Calculated properties

Mg3 Se5 Sr2(2 0 1) (No. 12) | r2SCAN+rVV10 | E_surf 0.53 J/m²
Ba1 Mg1 S2(0 0 1) (No. 62) | r²SCAN | E_surf 0.57 J/m²
As1 C1 V3(0 1 0) (No. 63) | GGA-PBEsol | E_surf 1.88 J/m²
Fe2 Pd5 Pt2(0 0 1) (No. 12) | r²SCAN | E_surf 1.31 J/m²
B4AsP3 (P3m1), (10-11) surface | r2SCAN+rVV10 (remark: may be polar) | E_surf 2.01 J/m²
Ca1 In3(1 1 1) (No. 221) | r²SCAN | E_surf 0.59 J/m²
Sc4C3 (I-43d), (310) surface | r²SCAN (remark: may be polar) | E_surf 1.95 J/m²
Pd5 Se2(0 0 1) (No. 15), 10.9 Å thin film | r2SCAN+SOC (remark: doubtful: it includes the strain energy of another functional's geometry) | E_surf 0.79 J/m²
Be1 Li5 Mn2 N3 S1(1 0 0) (No. 7) | r²SCAN (remark: may be polar) | E_surf 0.88 J/m²
Ag1 F1 Hg1 Se1(1 1 1) (No. 51) | r²SCAN | E_surf 0.19 J/m²
Ba7Ca(O2)8 (Cm), (010) surface | r²SCAN | E_surf 1.00 J/m²
fcc Pd(1 1 1) | r2SCAN+rVV10 | E_surf 1.90 J/m² [experiment: Pd (fcc, Fm-3m): mean surface energy = 2.1 J/m²]